Computed values

crystal & symmetry & theory & result \\
\hline
CsAsI4 & Cmmm & DFT (LDA) & conventional cell volume (12 atoms) 552.8 Å³; volume per atom 46.07 Å³ \\
Hf$_{3}$Pt$_{2}$NiGe$_{3}$ & P3m1, no. 156 & PET-OMat-S+D3(BJ) (machine-learned potential) & unit-cell volume 163.6 Å³; number of formula units Z 1 \\
Ba$_{2}$CaS$_{3}$ & P$\bar{3}$m1, no. 164 & DFT-r2SCAN & cell volume V 177.6 Å³; number of atoms in the cell 6 \\
GeF$_{2}$ & P4$_{1}$2$_{1}$2, no. 92 & DFT-PBE & conventional cell volume (Z = 4) 226.3 Å³ \\
Mg$_{3}$Ta$_{2}$TiOs$_{6}$ & Cmmm, no. 65 & PET-MAD-S 1.6 (machine-learned potential) & unit cell volume 368.2 Å³; number of formula units Z 2 \\
RuRh6Pt & P4/mmm & DFT-r2SCAN & unit-cell volume 111.0 Å³; number of atoms in the cell 8 \\
W$_{2}$Ru & Cmmm, no. 65 & MACE-MPA-0 (machine-learned potential) & volume of the unit cell 183.0 Å³; number of formula units Z 4 \\
BaRhPtIn$_{2}$ & P4/nmm, no. 129 & DFT-r2SCAN & unit cell volume (10 atoms) 239.9 Å³ \\
β-MnO$_{2}$ & - & r2SCAN+U & volume of the conventional unit cell (6 atoms) 55.44 Å³ \\
Mg$_{3}$Rh$_{3}$Sn & R$\bar{3}$m, no. 166 & DFT-r2SCAN & unit-cell volume (hexagonal axes, Z = 3) 357.4 Å³ \\
Hf$_{3}$Nb$_{3}$C$_{4}$ & P3m1, no. 156 & MACE-MPA-0 (machine-learned potential) & volume of the unit cell (10 atoms) 142.2 Å³ \\
Ca$_{2}$VO$_{3}$ & C2/m, no. 12 & r2SCAN+U & unit-cell volume (Z = 4) 295.2 Å³ \\